Computed values

* ZrCuGa [P-6m2], (11-20) surface, 10.4 Å film: r2SCAN meta-GGA surface energy σ 2.04 J m⁻²
* AlSiP3(1 0 0) surface [#62]: r2SCAN meta-GGA surface energy σ 0.92 J m⁻²
* Hf2NiC [Cmcm], (110) surface, 16.4 Å film: DFT-LDA (remark: doubtful: it includes the strain energy of another functional's geometry) surface energy σ 2.92 J m⁻²
* zinc-blende Sn0.5Ge0.5(3 1 1) surface: RPBE surface energy σ 0.69 J m⁻²
* CuZnGaSe3 [Cm], (010) surface, ending in CuZnGaSe3 over CuZnGaSe3: r2SCAN meta-GGA surface energy σ 0.40 J m⁻²
* tricalcium divanadate(0 0 1) surface [#12], Ca-terminated, with 3 O beneath: r2SCAN meta-GGA surface energy σ 0.91 J m⁻²
* Mg3BeGa8Te16 [P-4], (100) surface: r2SCAN meta-GGA (remark: may be polar) surface energy σ 0.43 J m⁻²
* MgPd4Al3(1 1 4) surface [#139]: r2SCAN meta-GGA surface energy σ 1.33 J m⁻²
* CaLaMgTaO6(1 0 1) surface [#7]: r2SCAN meta-GGA surface energy σ 1.47 J m⁻²
* Ta18MoGe11(3 1 -1) surface [#5]: r2SCAN meta-GGA surface energy σ 1.78 J m⁻²
* BaZnBi2(1 0 1) surface [#139], terminated by a half-occupied layer of Bi, with Bi and Zn beneath: r2SCAN+rVV10 surface energy σ 0.58 J m⁻²